DFT results

NiCuAl3 (space group P-3m1, trigonal) / DFT-r2SCAN / energy liberated by reaction with solid Al 0.00 eV per Al atom / mass of Al taken up in step 1 relative to initial sample mass 0.0 %